## SnPbI<sub>6</sub> in R3, rhombohedral
PBE+D3 results
unit-cell volume (hexagonal axes): 1049 Å³
number of formula units Z: 3

## Si<sub>3</sub>GeSn<sub>2</sub> in I-4m2, tetragonal
GFN1-xTB (tight binding) results
unit-cell volume (Z = 2): 308.9 Å³

## marcasite-type ruthenium diarsenide in Pnnm, orthorhombic
HSE06 results
unit-cell volume: 99.12 Å³
number of atoms in the cell: 6

## GaIn<sub>5</sub>S<sub>8</sub> in I-4, tetragonal
MACE-MPA-0 (machine-learned potential) results
unit-cell volume: 691.4 Å³
number of formula units Z: 2

## MgInF5 in Immm
PET-MAD-S 1.6 (machine-learned potential) results
unit-cell volume (14 atoms): 191.0 Å³

## Y2Se2Te in Immm
PBEsol results
unit-cell volume (10 atoms): 308.6 Å³

## antifluorite Li2Se in Fm-3m
r²SCAN results
unit-cell volume (12 atoms): 215.0 Å³
volume per atom: 17.92 Å³

## Cu<sub>2</sub>Si<sub>3</sub> in P-3m1, trigonal
AM05 results
unit-cell volume (5 atoms): 70.54 Å³
volume per atom: 14.11 Å³